Mg3Ag6Al2 (P-1)
functional: r²SCAN
d_NN(Al–Al): 2.66 angstrom
nearest-neighbour Ag–Al distance: 2.69 angstrom
nearest-neighbour Mg–Ag distance: 2.73 angstrom

V6CrRu (Cmmm)
functional: r²SCAN
nearest-neighbour V–Cr distance: 2.52 angstrom
d_NN(V–V): 2.53 angstrom
nearest-neighbour V–Ru distance: 2.57 angstrom

monoclinic Na2PbO3 (C2/m)
functional: r²SCAN
nearest-neighbour Pb–O distance: 2.20 angstrom
nearest-neighbour Na–O distance: 2.33 angstrom

trigonal FrAgGeF6 (P312)
functional: r²SCAN
nearest-neighbour Ge–F distance: 1.81 angstrom
nearest-neighbour Ag–F distance: 2.46 angstrom
nearest-neighbour Fr–F distance: 3.07 angstrom